crystal; symmetry; method; remark; B/G ratio; longitudinal sound velocity [km s⁻¹]; sound velocity vT (shear mode) [km s⁻¹]; average sound speed v_avg [km s⁻¹]; T_Debye [K]; lower limit of lattice thermal conductivity [W m⁻¹ K⁻¹]
intermetallic Y3PtAl3; C2/m, no. 12; r²SCAN; metallic, and in good metals electrons carry most of the heat; 2.13; 4.75; 2.55; 2.85; 298; 0.68
intermetallic MgAg3Zn3; P63/m, no. 176; r²SCAN; metallic, and in good metals electrons carry most of the heat; 3.62; 3.95; 1.78; 2.00; 237; 0.66
V6Ga2N; I4/mmm; r²SCAN; metallic, and in good metals electrons carry most of the heat; 2.16; 6.54; 3.50; 3.91; 499; 1.4
intermetallic MgZrZn3; Cmcm, no. 63; r²SCAN; metallic, and in good metals electrons carry most of the heat; 1.89; 4.96; 2.76; 3.07; 354; 0.87
Ca6Sb3O2; I4/mmm, no. 139; r²SCAN+rVV10; metallic, and in good metals electrons carry most of the heat; 2.25; 4.70; 2.48; 2.78; 283; 0.63
C16H8Cl2Cu2N4O2; P-1, no. 2; r²SCAN+rVV10; -; 2.81; 3.78; 1.86; 2.08; 286; 0.88
Au2PbP2; Cmcm; r²SCAN; metallic, and in good metals electrons carry most of the heat; 2.97; 3.58; 1.73; 1.94; 209; 0.51
intermetallic Mn3Co; I4/mmm, no. 139; r²SCAN; metallic, and in good metals electrons carry most of the heat; 1.39; 5.36; 3.25; 3.59; 455; 1.2